The neutral Ti vacancy in TiCr2Mn (F-43m) (32-atom cell) was studied in r2SCAN meta-GGA (remark: doubtful), where its spin polarization near the Fermi level equals -57.56 % and its maximum local spin moment equals 2.550 μB.